Simulation summary

tetragonal Pt$_{4}$NiCo$_{3}$ [I4/mmm, #139]
functional: r2SCAN
formation energy relative to the convex hull: 0.0 meV atom⁻¹
cohesive energy E$_{c}$: 5.33 eV per atom
DOS at the Fermi level: 0.77 per eV per atom
band-structure Sommerfeld coefficient γ$_{band}$: 14.56 mJ/(mol K²)
crystal density: 15.84 g cm⁻³
spin-orbit-corrected formation energy per atom: -0.130 eV per atom